Simulation summary

* Ti₅GeSi₂ in Cmcm: r2SCAN net moment 0.00 μB per formula unit
* ZnSi₃P₂ in I4̄m2: HSEsol net moment 0.00 μB per formula unit
* Au₄Ni₃ in I4/mmm: PBEsol net moment 0.98 μB per formula unit
* MoZrHfSe₆ in P312: r2SCAN+rVV10 (remark: another spin order may be lower) net moment 2.03 μB per formula unit
* SnMg₂P₂Te in Cmc2₁: r2SCANh net moment 0.00 μB per formula unit
* Al₂MgSiO₆ in Pnma: r2SCAN net moment 0.00 μB per formula unit
* Fe₃Ti₅Li₄O₁₆ in Cm: PBE+U (remark: another spin order may be lower) net moment 4.00 μB per formula unit
* Pd₃Fe₂Mn₂ in Imm2: PBEsol (remark: doubtful; another spin order may be lower) net moment 0.90 μB per formula unit
* K4Nb2W3O16 in Fmm2: r2SCAN net moment 0.00 μB per formula unit
* Zr₂GeO₆ in P2₁/c: r2SCAN net moment 0.00 μB per formula unit
* BaZn2Ga2 in I4/mmm: PBEsol net moment 0.00 μB per formula unit
* V3C in P6322: r2SCAN net moment 0.00 μB per formula unit
* Sn₂CuCoZr₂ in I4̄2d: r2SCAN net moment 0.00 μB per formula unit
* Mn3Fe3SbP2 in P-6: revTPSS (remark: another spin order may be lower) net moment 13.10 μB per formula unit
* SrAgSF in P4/nmm: HSE06 net moment 0.00 μB per formula unit
* ZrCu₄S₄ in I4̄2m: r2SCAN net moment 0.00 μB per formula unit
* AlMgSiP₃ in Cm: r2SCAN net moment 0.00 μB per formula unit
* GaAu₁₅Ag₂₀ in Pmm2: r2SCAN net moment 0.00 μB per formula unit
* LaEuO2Se in Cmcm: PBE net moment 6.0 μB per formula unit
* TiCoLa₂O₆ in P4/mmm: PBEsol net moment 0.45 μB per formula unit
* Ra₂PuO₁₀P₂ in C2/m: r2SCAN+U net moment 2.00 μB per formula unit
* BeNi₄La in P6/mmm: r2SCAN net moment 0.00 μB per formula unit
* Mn₂Zr in P6₃/mmc: r2SCAN net moment 0.00 μB per formula unit
* CuCdZnO₃ in P4mm: r2SCAN+rVV10 net moment 0.14 μB per formula unit
* Nb₉Se in Cmcm: r2SCAN+rVV10 net moment 0.00 μB per formula unit
* Al₉Fe₄La₁₆ in Amm2: PBE net moment 0.00 μB per formula unit
* OH₂SeCl₄ in P1: r2SCAN+D4 net moment 0.00 μB per formula unit
* BiHgEu₂ in Fm3̄m: PBE (remark: another spin order may be lower) net moment 14.81 μB per formula unit
* Al₂CuIr₂MnV₂ in P4̄m2: r2SCAN net moment 0.00 μB per formula unit
* CuBe2GaS4 in I-42m: r2SCAN net moment 0.00 μB per formula unit
* Be2SiO4 in I-4: HSE06 net moment 0.00 μB per formula unit
* GeSi9 in R3m: HSE06+D3 net moment 0.00 μB per formula unit